Within LDA, InAlTeO6 (P312) is found to have a magnetic moment of 0.00 μB per formula unit.
calcite LuBO3 (R-3c) was studied in r2SCAN+rVV10, where its net moment equals 0.00 μB/formula unit.